Calculated properties

Q: What does vdW-DF3-opt1 give for tetragonal ZnLa4 (I4/mmm, no. 139)?
A: The unit-cell volume is 310.6 Å³ and the number of formula units Z is 2.

Task: estimate the r2SCAN result for cubic AgV3 (Pm-3m, no. 221).
Answer: volume of the conventional unit cell 57.24 Å³, number of formula units Z 1 and volume per atom 14.31 Å³